Calculated properties

ZnMg4S4Te (space group No. 82) was studied in OFR2 (remark: doubtful: it includes the strain energy of another functional's geometry), where its energy of mixing from Zn5S4Te and Mg5S4Te in the I-4 structure equals 17.78 meV/atom.